Calculated properties

VCr3B2 [Fmm2], -0.8% uniaxial strain along [001]; r²SCAN+rVV10; volume: 9.4 Å³/atom
Bi2TeO6 [Cmce]; GAM; volume: 14.1 Å³/atom
Pt3Se6Sn [Pm], spin-restricted; r²SCAN+rVV10; volume: 21.7 Å³/atom
AuPSr2 [Fm-3m]; r2SCAN; volume: 26.6 Å³/atom
ScMg3Co8 [P3m1]; r2SCAN; volume: 13.3 Å³/atom
BaMg3O4 [Cmmm]; vdW-DF2; volume: 13.5 Å³/atom
InSb2Se [C2/m]; r²SCAN+rVV10; volume: 31.2 Å³/atom
Br2CeH [P63/mmc]; r²SCAN+rVV10; volume: 24.6 Å³/atom